Zn3Pd2Zr [P4mm] (constrained to the TiPd2Zn3 lattice) was studied in hybrid DFT (HSE06), where its electronic DOS in a window of about ±0.2 eV centered on the Fermi energy equals 0.448 states/eV per atom.
ZrSi2CGe2 [Imm2] (-3% (100) biaxial strain) was studied in DFT (PBEsol), where its electronic DOS in a window of about ±0.2 eV centered on the Fermi energy equals 0.335 states/eV per atom and its mean biaxial stress (tension positive) equals -5.409 GPa.